MACE-MPA-0 (machine-learned potential) gives TiNi4In3 [I4/mmm] a minimum optical phonon frequency ω_min at the Γ point (imaginary modes negative) of 13.64 cm⁻¹.